| Compound | Symmetry | System | Method | Result | lab value |
|---|---|---|---|---|---|
| sodium ditungstate (Na2W2O7) | Cmce, No. 64 | - | r2SCAN | density 5.53 g/cm^3; energy relative to competing phases -3 meV atom⁻¹; E_coh per atom 5.79 eV atom⁻¹ | - |
| PbSnO2 | Pbcm, No. 57 | periodic 2/2 multilayer | r2SCAN+rVV10 | density 7.988 g/cm^3; average nearest-neighbour interatomic distance 2.155 angstrom; lattice constant a 11.80 angstrom; lattice constant b 5.518 angstrom; lattice constant c 4.569 angstrom; average distance d_avg from Pb to the 4 nearest atoms 2.337 angstrom | - |
| Ga2Cu3Y | P6/mmm, No. 191 | - | r2SCAN | density 7.41 g/cm^3; energy relative to competing phases 62 meV atom⁻¹; E_coh per atom 3.93 eV atom⁻¹; density of states at the Fermi energy 0.42 per eV per atom | - |
| tantalum monocarbide (TaC) | P6_3/mmc, No. 194 | ISPIN = 1 | r2SCAN | density 14.20 g/cm^3; E_coh per atom 8.42 eV atom⁻¹; density of states at the Fermi energy 0.285 per eV per atom | TaC (B1, Fm-3m): cohesive energy 1635 kJ/mol; TaC (Fm-3m): density 14.48 g/cm³ (theoretical (fully dense)) |
| ammonium fluorotitanate ((NH4)2TiF6) | P-3m1, No. 164 | - | r2SCAN+rVV10 | density 2.43 g/cm^3 | - |
| HfTeSe | P3m1, No. 156 | - | optB86b-vdW | density 7.78 g/cm^3; energy relative to competing phases 6 meV atom⁻¹; density of states at the Fermi energy 0.20 per eV per atom | - |
| Be2Cu2Ni | P4/mbm, No. 127 | - | r2SCAN | density 6.97 g/cm^3; energy relative to competing phases 173 meV atom⁻¹; E_coh per atom 4.07 eV atom⁻¹; density of states at the Fermi energy 0.37 per eV per atom | - |
| ZnMg3N | Pm-3m, No. 221 | - | r2SCAN | density 3.30 g/cm^3; energy relative to competing phases 132 meV atom⁻¹; E_coh per atom 2.66 eV atom⁻¹; density of states at the Fermi energy 0.32 per eV per atom | - |
| SrBa4O5 | R-3m, No. 166 | - | r2SCAN+rVV10 | density 5.91 g/cm^3; energy relative to competing phases 15 meV atom⁻¹; E_coh per atom 5.37 eV atom⁻¹ | - |
| Pt13As2S24 | C2/m, No. 12 | - | r2SCAN | density 7.26 g/cm^3; energy relative to competing phases 18 meV atom⁻¹; E_coh per atom 4.30 eV atom⁻¹ | - |
| RuLaSbO6 | P312, No. 149 | - | r2SCAN | density 6.09 g/cm^3; E_coh per atom 5.39 eV atom⁻¹ | - |
| PbF3 | I4/mmm, No. 139 | - | HSE06 | density 4.793 g/cm^3; average nearest-neighbour interatomic distance 2.117 angstrom; average distance d_avg from Pb to the 6 nearest atoms 2.253 angstrom | - |